Simulation summary

Within r2SCAN, SrCa2YS4 in P2/m, #10 is found to have an Y 4d orbital occupancy per atom of 2.0, a S 3p orbital occupancy per atom of 5.2 and a normalized first moment of the occupied S 3p projected density of states about E_F of -4.72 eV. NaTlBr2 in R-3m was studied in r2SCAN+rVV10, where its Tl 6s orbital occupancy per atom equals 1.9, its occupied Tl 6s band center relative to the valence band maximum equals -3.72 eV, its Tl 6p orbital occupancy per atom equals 0.8, its Br 4p orbital occupancy per atom equals 5.5 and its occupied Br 4p band center relative to the valence band maximum equals -1.83 eV. C39H32CuIOP2 in P1, #1 was studied in r2SCAN+rVV10, where its Cu 3d orbital occupancy per atom equals 9.8, its occupied Cu 3d band center relative to the valence band maximum equals -1.55 eV, its H 1s orbital occupancy per atom equals 0.7, its occupied H 1s band center relative to the valence band maximum equals -6.29 eV, its C 2p orbital occupancy per atom equals 2.8 and its occupied C 2p band center relative to the valence band maximum equals -5.36 eV. NiRhPtSn in F-43m, #216 was studied in r2SCAN, where its Ni 3d orbital occupancy per atom equals 8.9, its normalized first moment of the occupied Ni 3d projected density of states about E_F equals -1.35 eV, its Rh 4d orbital occupancy per atom equals 8.5, its normalized first moment of the occupied Rh 4d projected density of states about E_F equals -2.57 eV, its Pt 5d orbital occupancy per atom equals 9.1 and its normalized first moment of the occupied Pt 5d projected density of states about E_F equals -3.92 eV. Within r2SCAN, CsHS2O6F2 in C2/c is found to have an O 2p orbital occupancy per atom of 4.8, an occupied O 2p band center relative to the valence band maximum of -2.54 eV, a F 2p orbital occupancy per atom of 5.4 and an occupied F 2p band center relative to the valence band maximum of -4.62 eV. Within r2SCAN, Ti5NiRu4 in P4/mmm, #123 is found to have a Ti 3d orbital occupancy per atom of 2.8, a normalized first moment of the occupied Ti 3d projected density of states about E_F of -2.64 eV, a Ni 3d orbital occupancy per atom of 8.7, a normalized first moment of the occupied Ni 3d projected density of states about E_F of -2.71 eV, a Ru 4d orbital occupancy per atom of 7.4 and a normalized first moment of the occupied Ru 4d projected density of states about E_F of -3.07 eV. La4Mn5Si4O22 in C2/m, #12 was studied in r2SCAN+U, where its La 5d orbital occupancy per atom equals 1.1, its occupied La 5d band center relative to the valence band maximum equals -4.42 eV, its La 4f orbital occupancy per atom equals 0.2, its occupied La 4f band center relative to the valence band maximum equals -3.41 eV, its Mn 3d orbital occupancy per atom equals 4.9 and its occupied Mn 3d band center relative to the valence band maximum equals -4.02 eV. Within r2SCAN+rVV10, glycine silver nitrate in P21/c, #14 is found to have an Ag 4d orbital occupancy per atom of 9.9, an occupied Ag 4d band center relative to the valence band maximum of -2.06 eV, a C 2p orbital occupancy per atom of 2.3, an occupied C 2p band center relative to the valence band maximum of -6.45 eV, an O 2p orbital occupancy per atom of 4.6 and an occupied O 2p band center relative to the valence band maximum of -4.05 eV. Within r2SCAN+U, Mg2NiSbO6 in P21/m, #11 is found to have a Ni 3d orbital occupancy per atom of 8.0, an occupied Ni 3d band center relative to the valence band maximum of -3.23 eV, a Sb 5s orbital occupancy per atom of 0.6, an occupied Sb 5s band center relative to the valence band maximum of -8.37 eV, a Sb 5p orbital occupancy per atom of 1.1 and an occupied Sb 5p band center relative to the valence band maximum of -5.09 eV. BaPdAs in P63/mmc was studied in r2SCAN+rVV10, where its Ba 5p orbital occupancy per atom equals 6.0, its normalized first moment of the occupied Ba 5p projected density of states about E_F equals -13.06 eV, its Pd 4d orbital occupancy per atom equals 9.4, its normalized first moment of the occupied Pd 4d projected density of states about E_F equals -2.67 eV, its As 4s orbital occupancy per atom equals 1.7 and its normalized first moment of the occupied As 4s projected density of states about E_F equals -10.36 eV. V2CrRu3 in Cmmm, #65 was studied in r2SCAN, where its V 3d orbital occupancy per atom equals 3.8, its normalized first moment of the occupied V 3d projected density of states about E_F equals -2.82 eV, its Cr 3d orbital occupancy per atom equals 4.9, its normalized first moment of the occupied Cr 3d projected density of states about E_F equals -2.25 eV, its Ru 4d orbital occupancy per atom equals 7.3 and its normalized first moment of the occupied Ru 4d projected density of states about E_F equals -3.37 eV. CrCl3·6H2O in C2/c, #15 was studied in r2SCAN+U+rVV10, where its Cl 3p orbital occupancy per atom equals 5.6 and its occupied Cl 3p band center relative to the valence band maximum equals -1.34 eV. Within r2SCAN, Fr3ZnF6 in Fm-3m, #225 is found to have a Zn 3d orbital occupancy per atom of 9.7, a normalized first moment of the occupied Zn 3d projected density of states about E_F of -4.46 eV, a F 2p orbital occupancy per atom of 5.7 and a normalized first moment of the occupied F 2p projected density of states about E_F of -1.91 eV. Within r2SCAN, CrRuGa in I4mm, #107 is found to have a Ga 4p orbital occupancy per atom of 2.2 and a normalized first moment of the occupied Ga 4p projected density of states about E_F of -3.86 eV. Within r2SCAN, Y8CuIn3 in P63mc, #186 is found to have an Y 4d orbital occupancy per atom of 2.0, a normalized first moment of the occupied Y 4d projected density of states about E_F of -1.56 eV, a Cu 3d orbital occupancy per atom of 9.6, a normalized first moment of the occupied Cu 3d projected density of states about E_F of -3.39 eV, an In 5s orbital occupancy per atom of 1.2 and a normalized first moment of the occupied In 5s projected density of states about E_F of -5.89 eV. Within r2SCAN+rVV10, C3H9HgI3S in P21/c is found to have an I 5p orbital occupancy per atom of 5.5 and an occupied I 5p band center relative to the valence band maximum of -0.84 eV. MgRh2Zn8 in C2/m, #12 was studied in r2SCAN, where its Rh 4d orbital occupancy per atom equals 8.9, its normalized first moment of the occupied Rh 4d projected density of states about E_F equals -2.44 eV, its Zn 3d orbital occupancy per atom equals 10 and its normalized first moment of the occupied Zn 3d projected density of states about E_F equals -7.60 eV. EuRhIn in Pnma, #62 was studied in r2SCAN, where its Eu 5d orbital occupancy per atom equals 1.7, its normalized first moment of the occupied Eu 5d projected density of states about E_F equals -2.49 eV, its Eu 4f orbital occupancy per atom equals 6.8, its normalized first moment of the occupied Eu 4f projected density of states about E_F equals -0.35 eV, its Rh 4d orbital occupancy per atom equals 8.5 and its normalized first moment of the occupied Rh 4d projected density of states about E_F equals -2.00 eV. LiMgHf2Rh4 in R-3m, #166 was studied in r2SCAN, where its Hf 5d orbital occupancy per atom equals 2.9, its normalized first moment of the occupied Hf 5d projected density of states about E_F equals -2.93 eV, its Rh 4d orbital occupancy per atom equals 8.5 and its normalized first moment of the occupied Rh 4d projected density of states about E_F equals -2.65 eV. Hf3CoGa3Ge2 in P-62m, #189 was studied in r2SCAN, where its Ga 4p orbital occupancy per atom equals 2.3, its normalized first moment of the occupied Ga 4p projected density of states about E_F equals -4.54 eV, its Ge 4s orbital occupancy per atom equals 1.2, its normalized first moment of the occupied Ge 4s projected density of states about E_F equals -9.94 eV, its Ge 4p orbital occupancy per atom equals 3.0 and its normalized first moment of the occupied Ge 4p projected density of states about E_F equals -4.13 eV. CaLaGa3S7 in P21, #4 was studied in r2SCAN, where its La 5d orbital occupancy per atom equals 1.6, its La 4f orbital occupancy per atom equals 0.2, its occupied La 4f band center relative to the valence band maximum equals -1.42 eV, its Ga 4s orbital occupancy per atom equals 0.9, its occupied Ga 4s band center relative to the valence band maximum equals -7.57 eV and its Ga 4p orbital occupancy per atom equals 1.7. Within r2SCAN+U, BiCr3(BO3)4 in R32, #155 is found to have a B 2p orbital occupancy per atom of 1.0, an occupied B 2p band center relative to the valence band maximum of -5.73 eV, an O 2p orbital occupancy per atom of 5.0 and an occupied O 2p band center relative to the valence band maximum of -4.11 eV. Ti6PdSn2 in P-62m, #189 was studied in r2SCAN, where its Ti 3d orbital occupancy per atom equals 2.9, its normalized first moment of the occupied Ti 3d projected density of states about E_F equals -1.40 eV, its Pd 4d orbital occupancy per atom equals 9.1, its normalized first moment of the occupied Pd 4d projected density of states about E_F equals -4.50 eV, its Sn 5s orbital occupancy per atom equals 1.4 and its normalized first moment of the occupied Sn 5s projected density of states about E_F equals -8.12 eV. Within r2SCAN, Sr2Co3RuGe4 in P-4m2, #115 is found to have a Co 3d orbital occupancy per atom of 7.9, a normalized first moment of the occupied Co 3d projected density of states about E_F of -1.88 eV, a Ru 4d orbital occupancy per atom of 7.6, a normalized first moment of the occupied Ru 4d projected density of states about E_F of -2.42 eV, a Ge 4s orbital occupancy per atom of 1.5 and a normalized first moment of the occupied Ge 4s projected density of states about E_F of -8.92 eV.